Calculated properties

When SnTiS2Se2 [P3m1] is calculated with r2SCAN+rVV10, the lattice constant a is 3.626 Å, the lattice constant c is 24.20 Å, the density is 4.684 g/cm³, the mean distance to the nearest neighbour is 2.545 Å, the shortest distance from S to its first shell of neighbours is 2.443 Å and the longest distance from S to its first shell of neighbours is 2.566 Å.
We ran HSE06 on BaPdO3 [P6_3mc] and found that its lattice constant a is 5.736 Å, its lattice constant c is 5.309 Å, its density is 6.406 g/cm³ and its mean distance to the nearest neighbour is 2.138 Å.